Simulation summary

[r²SCAN] PrIr2Ge2 (praseodymium iridium germanide) (space group P4/nmm, no. 129): ρ × λ (worst axis) = 42.2 ×10⁻¹⁶ Ω m²
[r²SCAN] tin(II) oxysulfate (space group P-42_1c, no. 114): B0 = 23 GPa
[r2SCAN+rVV10 with HSE06 band edges] bilayer with PbI2 on top of GaSe (remark: this method failed a lab check: barrier for holes): VBM of GaSe relative to PbI2 = 0.456 eV
[r²SCAN] ScTi2SnN (scandium titanium tin nitride) (space group P4/mmm, no. 123): mean Sc Bader volume = 10.8 Å^3, mean Ti Bader volume = 12.0 Å^3, mean Sn Bader volume = 31.1 Å^3, mean N Bader volume = 12.8 Å^3
[HLE17] Ag2HfSO6 (space group Fm-3m), at 7.5 GPa: conduction-band effective mass = 0.54 m_e
[r2SCAN+rVV10] F-43m CdSe(111)A on R-3m GeSb2Te4(0001): ideal work of separation = 0.363 J/m², d_min (film–substrate) = 3.19 Å, interfacial dipole energy = 0.403 eV
[HSE06] La4Ir6O19 (space group I23): calculated direct gap Eg^dir = 0.74 eV
[r²SCAN] Al1 As1 Ga1 N1 (space group Pmn2_1, no. 31): density of states within about 0.2 eV of the Fermi energy = 0.063 states/eV per atom, Hill-averaged shear modulus GH = 55.17 GPa, Hill-averaged Young's modulus = 140.9 GPa, ν (Hill average) = 0.277, HV (empirical estimate) = 8.330 GPa, speed of sound (longitudinal, polycrystalline) = 6.125 km s⁻¹
[HSE06] zinc blende SiGe (space group F-43m, no. 216), v_Ge-P_Ge associate, an ordered alloy (remark: P_Ge–v_Ge(0) can rearrange into a lower defect; P_Ge–v_Ge can rearrange into a lower defect; v_Ge(-1) can rearrange into a lower defect): complex binding energy (P_Ge^• + v_Ge′ ⇌ (P_Ge-v_Ge)^×, energy released on pairing) = 0.53 eV
[r²SCAN] Nb3V8Pt intermetallic (space group R3m, no. 160): reflectance (λ = 450 nm) = 57 %, reflectance (λ = 550 nm) = 62 %, reflectance (λ = 633 nm) = 63 %, reflectance (λ = 650 nm) = 62 %
[r2SCAN+SOC] SrCu2F8 (strontium copper fluoride) (space group I422, no. 97), holes in the valence band (remark: The holes are so heavy that they may hop rather than move in bands, which the calculation assumes): maximum PF/τ at 300 K = 9.2 ×10¹⁰ W/(m K² s), maximum PF/τ at 600 K = 8.5 ×10¹⁰ W/(m K² s), maximum PF/τ at 900 K = 6.6 ×10¹⁰ W/(m K² s)
[r²SCAN] Zr6PdSn2 (space group P-62m): D(EF) with spin-orbit interaction = 0.77 per eV per atom